Calculations on Mg₂Sn₂As₃P (C2, No. 5) with HSE06 with spin-orbit coupling where it matters, at 300 K yield a valence-band DOS effective mass m_d* from HSE06 of 0.49 m₀.
Calculations on TlIn₂GaTe₄ (I222, No. 23) with HSE06 with spin-orbit coupling where it matters, at 300 K yield a valence-band DOS effective mass m_d* from HSE06 of 0.59 m₀.
Calculations on Ag₂BeSnS₄ (I-4, No. 82) with HSE06 with spin-orbit coupling where it matters, at 300 K yield a valence-band DOS effective mass m_d* from HSE06 of 1.84 m₀.